DFT results

compound & space group & theory & result \\
\hline
IrMgF$_{6}$ & P312 & r²SCAN & shortest Ir–F bond length 1.94 Å; shortest Mg–F bond length 2.00 Å \\
MgMn2Au8 & C2/m & r²SCAN & shortest Mn–Au bond length 2.78 Å; shortest Mg–Au bond length 2.87 Å \\
Mn$_{3}$ZnF$_{8}$ & C222 & r²SCAN+U & shortest Zn–F bond length 2.03 Å; shortest Mn–F bond length 2.11 Å \\
Ta$_{2}$InS$_{4}$ & Imm2 & r²SCAN & shortest Ta–S bond length 2.47 Å; shortest In–S bond length 3.01 Å \\
SnCrO$_{4}$ & Cmmm & r²SCAN & shortest Cr–O bond length 1.91 Å; shortest Sn–O bond length 2.03 Å \\
Sn$_{2}$Au$_{2}$La & P4/nmm & r²SCAN & shortest Au–Sn bond length 2.64 Å; shortest La–Sn bond length 3.51 Å \\
PtRhCo$_{2}$ & I4/mmm & r²SCAN & shortest Co–Pt bond length 2.62 Å; shortest Co–Rh bond length 2.62 Å \\
Al$_{2}$Au$_{2}$Ag & P$\bar{1}$ & r²SCAN & shortest Au–Al bond length 2.62 Å; shortest Ag–Al bond length 2.69 Å \\
Ga$_{4}$Zn$_{2}$Sr$_{3}$ & C2/m & r²SCAN & Ga–Ga nearest-neighbor distance 2.47 Å; shortest Zn–Ga bond length 2.53 Å; shortest Sr–Ga bond length 3.38 Å \\
Mn5Al & C2/m & r²SCAN & Mn–Mn nearest-neighbor distance 2.51 Å; shortest Mn–Al bond length 2.66 Å \\
Ta$_{3}$TeI$_{4}$Cl$_{3}$ & P3m1 & r²SCAN+rVV10 & shortest Ta–Cl bond length 2.43 Å; shortest Ta–Te bond length 2.70 Å; shortest Ta–I bond length 2.86 Å \\
Ni$_{12}$Tm$_{2}$P$_{7}$ & P$\bar{6}$ & r²SCAN & shortest Ni–P bond length 2.13 Å; shortest Tm–P bond length 2.83 Å \\
Pt$_{5}$Ni$_{7}$ & P2 & r²SCAN & shortest Ni–Pt bond length 2.52 Å; Ni–Ni nearest-neighbor distance 2.58 Å \\
Ag$_{3}$Ba$_{4}$Te & Pm & r²SCAN & Ag–Ag nearest-neighbor distance 3.00 Å; shortest Ba–Ag bond length 3.43 Å; shortest Ba–Te bond length 3.50 Å \\
ZnPd$_{5}$Mg$_{4}$ & P4/mmm & r²SCAN & shortest Pd–Zn bond length 2.63 Å; shortest Mg–Pd bond length 2.73 Å \\
Bi$_{2}$Zn$_{2}$Ba & Pnma & r²SCAN+rVV10 & shortest Zn–Bi bond length 2.73 Å; shortest Ba–Bi bond length 3.56 Å \\
In$_{3}$SbSe$_{2}$ & I4/mmm & r²SCAN+rVV10 & shortest In–Se bond length 2.78 Å; shortest In–Sb bond length 2.96 Å \\
ZnPdHf & Cmcm & r²SCAN & Zn–Zn nearest-neighbor distance 2.61 Å; shortest Pd–Zn bond length 2.71 Å; shortest Hf–Pd bond length 2.74 Å \\
indium gallium aluminum sulfide (In2GaAlS6) & C2/c, no. 15 & r²SCAN & shortest Al–S bond length 2.26 Å; shortest Ga–S bond length 2.27 Å; shortest In–S bond length 2.57 Å \\
Nb3V8Sn & P3m1 & r²SCAN & V–V nearest-neighbor distance 2.48 Å; shortest Nb–V bond length 2.92 Å; shortest V–Sn bond length 2.97 Å \\
GaRh$_{2}$LaSi & I4mm & r²SCAN & shortest Rh–Si bond length 2.37 Å; shortest Rh–Ga bond length 2.50 Å; shortest La–Ga bond length 3.25 Å \\
Rb (elemental rubidium) & I4$_{1}$/amd & r²SCAN & Rb–Rb nearest-neighbor distance 4.73 Å \\
In$_{3}$Tl$_{2}$KBr$_{6}$ & C2/m & r²SCAN+rVV10 & shortest In–Br bond length 3.11 Å; shortest K–Br bond length 3.13 Å; shortest Tl–Br bond length 3.28 Å \\
Pd$_{15}$Mg$_{2}$Ca$_{2}$ & R$\bar{3}$m & r²SCAN & Pd–Pd nearest-neighbor distance 2.63 Å; shortest Mg–Pd bond length 2.76 Å; shortest Ca–Pd bond length 3.18 Å \\